First-principles data

NbSe₅ (space group No. 63); optB86b-vdW; crystal density 5.45 g/cm3; formation energy with respect to competing phases 47 meV/atom; total DOS at the Fermi energy 0.27 per eV per atom
Mn2Rh12P7 (space group P-6); r²SCAN; crystal density 8.92 g/cm3; formation energy with respect to competing phases 75 meV/atom; E_coh per atom 5.29 eV per atom; total DOS at the Fermi energy 0.48 per eV per atom
In₅Ge₃ (space group No. 115); r²SCAN; crystal density 6.51 g/cm3; E_coh per atom 2.93 eV per atom; total DOS at the Fermi energy 0.32 per eV per atom
As₂SeS₂ (space group No. 166); r2SCAN+D4; crystal density 4.55 g/cm3; formation energy with respect to competing phases 127 meV/atom
amorphous Si72Al28 oxide; r2SCAN+rVV10 (remark: a learned potential made the glass); volumetric mass density 2.38 g/cm3
Na₄F₃ (space group No. 166); r²SCAN; crystal density 2.35 g/cm3; formation energy with respect to competing phases 50 meV/atom; E_coh per atom 3.47 eV per atom; total DOS at the Fermi energy 0.06 per eV per atom
Zr15WN16 (space group Im-3m); r²SCAN; crystal density 7.74 g/cm3; E_coh per atom 7.12 eV per atom; total DOS at the Fermi energy 0.26 per eV per atom
CrWS₄ (space group No. 187); r2SCAN+rVV10; crystal density 5.72 g/cm3; formation energy with respect to competing phases 91 meV/atom; E_coh per atom 4.88 eV per atom; total DOS at the Fermi energy 0.10 per eV per atom
Nb3Se2 (space group I4/mmm); vdW-DF3-opt2; crystal density 7.49 g/cm3; formation energy with respect to competing phases 26 meV/atom; total DOS at the Fermi energy 0.40 per eV per atom
MnNi₃Ge₂ (space group No. 194); r²SCAN; crystal density 8.41 g/cm3; formation energy with respect to competing phases 29 meV/atom; E_coh per atom 4.43 eV per atom; total DOS at the Fermi energy 0.56 per eV per atom
Na₂ZnGeSe₄ (space group No. 82); r2SCAN+rVV10; crystal density 4.05 g/cm3; E_coh per atom 3.20 eV per atom
HfNbCu (space group No. 129); r²SCAN; crystal density 10.86 g/cm3; formation energy with respect to competing phases 20 meV/atom; E_coh per atom 5.68 eV per atom; total DOS at the Fermi energy 0.77 per eV per atom
Ta₁₂C₇ (space group No. 157); r²SCAN; crystal density 14.81 g/cm3; formation energy with respect to competing phases 77 meV/atom; E_coh per atom 8.46 eV per atom; total DOS at the Fermi energy 0.42 per eV per atom
chalcopyrite ZnSnAs₂; HSE; crystal density 5.445 g/cm3; average nearest-neighbor distance 2.516 Å; lattice parameter a 5.880 Å; length of lattice vector c 11.78 Å; mean bond length at the As site for 4-fold coordination 2.549 Å; vs experiment: density 5.53 g/cm³ (298 K, pycnometry), a = 5.851, c = 11.704 Å (chalcopyrite, 298 K)
Ta₄Si₃ (space group No. 162); r²SCAN; crystal density 12.30 g/cm3; formation energy with respect to competing phases 113 meV/atom; E_coh per atom 7.06 eV per atom; total DOS at the Fermi energy 0.36 per eV per atom
Ba₈SbP₃ (space group No. 38); r²SCAN; crystal density 4.798 g/cm3; average nearest-neighbor distance 3.332 Å; lattice parameter a 7.114 Å; lattice constant b 7.103 Å; length of lattice vector c 17.99 Å; mean bond length at the Sb site for 9-fold coordination 3.597 Å
a-Fe₅₈Co₂₁B₂₁ (at.%); r²SCAN (remark: a learned potential made the glass); mass per unit volume 7.556 g/cm3; CN_avg 12.075; mean bond length ⟨d⟩ 2.450 Å; energy of formation ΔE_f 0.005 eV per atom
MgSn₂Pb₂Se₅ (space group No. 8); HSE; crystal density 6.576 g/cm3; average nearest-neighbor distance 2.837 Å; lattice parameter a 14.10 Å; lattice constant b 4.222 Å; length of lattice vector c 10.48 Å; conventional unit cell angle β 119.9 degrees
ScF3 (space group P6322); r²SCAN; crystal density 3.11 g/cm3; formation energy with respect to competing phases 18 meV/atom; E_coh per atom 5.90 eV per atom; vs experiment: ScF3 (Pm-3m): density 2.5 g/cm³, cohesive energy 5.86 eV per atom (heats of formation)
melt-quenched amorphous HfO₂–La₂O₃–TiO₂–Al₂O₃ (47.1 mol% HfO₂, 20.3 mol% La₂O₃, 22.2 mol% TiO₂, 10.5 mol% Al₂O₃); r2SCAN+rVV10 (remark: a learned potential made the glass); mass per unit volume 6.677 g/cm3; Young's modulus (Y) 120 GPa; average coordination number of the cations 6.22; mean bond length ⟨d⟩ 2.192 Å; energy of formation ΔE_f -3.62 eV per atom
Ba₂PdAg₃Sn₄ (space group No. 115); r²SCAN; crystal density 7.44 g/cm3
C₂H₄S₂ (space group No. 33); rVV10; crystal density 1.419 g/cm3; average nearest-neighbor distance 1.288 Å; lattice parameter a 12.22 Å; lattice constant b 3.983 Å; length of lattice vector c 8.861 Å; mean distance between the S site and its first-shell neighbors 1.515 Å
NpCo₂ (space group No. 160); r²SCAN; crystal density 13.2 g/cm3
Zr2Si3 (space group Pmmn); GGA-PBEsol; crystal density 5.28 g/cm3; formation energy with respect to competing phases 23 meV/atom; total DOS at the Fermi energy 0.24 per eV per atom
swedenborgite BaCaFe₄O₇ (space group No. 33); r2SCAN+U; crystal density 4.68 g/cm3; formation energy with respect to competing phases 21 meV/atom
MgBePb₂As₄ (space group No. 82); r2SCAN+rVV10; crystal density 6.01 g/cm3; formation energy with respect to competing phases 144 meV/atom; E_coh per atom 3.17 eV per atom
Ti₂VB₄C (space group No. 166); r²SCAN; crystal density 4.85 g/cm3; E_coh per atom 6.74 eV per atom; total DOS at the Fermi energy 0.291 per eV per atom
melt-quenched amorphous HfO₂–Ta₂O₅–ZrO₂ (72.1 mol% HfO₂, 9.3 mol% Ta₂O₅, 18.6 mol% ZrO₂); r2SCAN+rVV10 (remark: a learned potential made the glass); volumetric mass density 8.43 g/cm3
Ba₂CuZrN₃ (space group No. 63); r²SCAN; crystal density 5.34 g/cm3; formation energy with respect to competing phases 118 meV/atom; E_coh per atom 4.97 eV per atom; total DOS at the Fermi energy 0.10 per eV per atom
K₂CdGeS₄ (space group No. 5); r²SCAN; crystal density 2.91 g/cm3; formation energy with respect to competing phases 41 meV/atom; E_coh per atom 3.30 eV per atom
a-Fe₇₁Zr₁₅Co₁₄ (at.%); r²SCAN (remark: a learned potential made the glass); mass per unit volume 7.616 g/cm3; energy of formation ΔE_f 0.042 eV per atom
Cu₂AgC₃N₃S₃ (space group No. 8); HSE; crystal density 2.885 g/cm3; average nearest-neighbor distance 1.500 Å; lattice parameter a 6.996 Å; lattice constant b 12.10 Å; length of lattice vector c 5.997 Å; conventional unit cell angle β 111.9 degrees